Simulation summary

PBE gives tetragonal Hg (space group I4/mcm, tetragonal) a unit cell volume (12 atoms) of 388.9 Å³ and a volume per atom of 32.41 Å³.

LDA gives MnP2 (space group P6/mmm) (remark: not the ground state; doubtful: it relaxed to a cell whose proportions differ from the given one's by over 8%) a unit cell volume (3 atoms) of 36.85 Å³.

r²SCAN+SOC predicts that LaLiSTe (space group R-3m) has a unit cell volume (hexagonal axes) of 670.1 Å³, a number of formula units Z of 6 and a volume per atom of 27.92 Å³.

PBE0 gives α-ZrSi a unit cell volume (Z = 4) of 139.7 Å³ and a volume per atom of 17.46 Å³.

r2SCAN predicts that tetragonal Gd₆N₃Cl₄F₅ (space group P-4m2, tetragonal) has a unit cell volume (18 atoms) of 299.7 Å³ and a volume per atom of 16.65 Å³.

PBE predicts that hexagonal CdZnTe₂ (space group P6₃mc, hexagonal) has a unit cell volume of 262.6 Å³, a number of atoms in the cell of 8 and a volume per atom of 32.82 Å³.

PBE predicts that cubic NaTaO₃ (space group Pm-3m, cubic) has a unit cell volume (Z = 1) of 61.79 Å³.

r2SCAN predicts that orthorhombic AuGe₂SiP₄ (space group Fmm2, orthorhombic) has a unit cell volume of 649.1 Å³ and a number of formula units Z of 4.

MACE-MPA-0 (machine-learned potential) gives rhombohedral MgZn₃S₂Se₂ (space group R-3m, rhombohedral) a unit cell volume (hexagonal axes) of 436.9 Å³, a number of formula units Z of 3 and a volume per atom of 18.21 Å³.

r2SCAN gives monoclinic MoO₃ (space group Cc, monoclinic) a unit cell volume (Z = 4) of 217.1 Å³.

PBE predicts that rhombohedral GaInAsSb (space group R3m, rhombohedral) has a unit cell volume (hexagonal axes) of 358.0 Å³ and a number of atoms in the cell of 12.

r2SCAN predicts that tetragonal CsAuF₄ (space group P4/mmm, tetragonal) has a unit cell volume (Z = 1) of 117.8 Å³.